r2SCAN+U gives AlMoO4 (space group Cmmm, No. 65) a largest atomic moment of 0.52 μB, a magnetisation of 0.00 T and a lead of parallel spins over the best other order of -46 meV per magnetic atom.
PBE+U predicts that Ni9O10 (space group C2/m, No. 12) (remark: the magnetic order is undecided) has a largest atomic moment of 1.68 μB, a magnetisation of 0.25 T, a size of the spin polarisation at Fermi level of 100 % and a lead of parallel spins over the best other order of -29 meV per magnetic atom.
r²SCAN predicts that La3Cr2N6 (space group I4/mmm, No. 139) has a largest atomic moment of 1.22 μB, a magnetisation of 0.00 T, a size of the spin polarisation at Fermi level of 0.0 % and a lead of parallel spins over the best other order of -7 meV per magnetic atom.
r2SCAN+U gives inverse spinel NiFe2O4 (space group Imma, No. 74) a largest atomic moment of 4.00 μB, a magnetisation of 1.24 T and a lead of parallel spins over the best other order of -58 meV per magnetic atom. As measured, NiFe2O4 (inverse spinel, Fd-3m) has an ordered moment of 4.86 μB (for Fe, tetrahedral A site, neutron diffraction). As measured, NiFe2O4 (spinel, Fd-3m) has a saturation magnetisation of 0.34 T (298 K).